Simulation summary

At the DFT-PBEsol level, hexagonal Gd2O2S (space group P-3m1) (+1.5% biaxial strain in the (11-20) plane) shows a strain normal to the (11-20) plane of -1.214 %.